With r2SCAN+rVV10, we obtain for Ba2InSbAs in P2_1/m an In–As nearest-neighbor distance of 2.60 Å, an In–Sb nearest-neighbor distance of 2.96 Å and a Ba–As nearest-neighbor distance of 3.21 Å.

With r2SCAN+rVV10, we obtain for NaCuScTe3 in P2_1/m a Cu–Te nearest-neighbor distance of 2.60 Å, a Sc–Te nearest-neighbor distance of 2.88 Å and a Na–Te nearest-neighbor distance of 3.18 Å.

With r2SCAN meta-GGA, we obtain for Ba4Bi2O9 in P-1 a Bi–O nearest-neighbor distance of 2.02 Å and a Ba–O nearest-neighbor distance of 2.52 Å.

Calculations on LaTiAsO2 in Cmcm with r2SCAN meta-GGA yield a Ti–O nearest-neighbor distance of 1.89 Å, a La–O nearest-neighbor distance of 2.50 Å and a Ti–As nearest-neighbor distance of 2.65 Å.

Calculations on Li5ThO5 in C2/m with r2SCAN meta-GGA yield a Li–O nearest-neighbor distance of 1.87 Å and a Th–O nearest-neighbor distance of 2.19 Å.

With r2SCAN meta-GGA, we obtain for CaNiCu in Cm a shortest Ni–Ni bond length of 2.35 Å, a Ni–Cu nearest-neighbor distance of 2.38 Å, a shortest Cu–Cu bond length of 2.41 Å, a Ca–Ni nearest-neighbor distance of 2.91 Å and a Ca–Cu nearest-neighbor distance of 2.93 Å.

Calculations on C13H12ClN3O3S in P-1 with r2SCAN+rVV10 yield a C–Cl nearest-neighbor distance of 1.73 Å.

Calculations on Ba2Zn3In5 in Ibam with r2SCAN meta-GGA yield a Zn–In nearest-neighbor distance of 2.72 Å and a Ba–In nearest-neighbor distance of 3.54 Å.